[GW (G0W0@r2SCAN)] Ba3Mn2O8 [R-3m]: calculated bandgap = 3.35 eV